First-principles data

DFT-r2SCAN gives Pd5AgGa3 (P6_3/mcm, no. 193) a states at the Fermi level of 0.34 per eV per atom.

DFT-r2SCAN gives Ba2SiN2 (Cmce, no. 64) a states at the Fermi level of 0.087 per eV per atom.

DFT-r2SCAN predicts that Y11Fe4Ga9 (Cmmm) has a states at the Fermi level of 0.45 per eV per atom.

DFT-r2SCAN gives Ag10In6Ga (P-31m, no. 162) a states at the Fermi level of 0.27 per eV per atom.

DFT-r2SCAN gives BaPtGa2 (Cmcm, no. 63) a states at the Fermi level of 0.50 per eV per atom.

DFT-r2SCAN gives Sc2CoZn3 (R-3m, no. 166) a states at the Fermi level of 0.53 per eV per atom.

DFT-r2SCAN gives Lu8Te (P-62m, no. 189) a states at the Fermi level of 0.84 per eV per atom.

DFT-r2SCAN gives Ir4Al8B (I41/acd) a states at the Fermi level of 0.32 per eV per atom.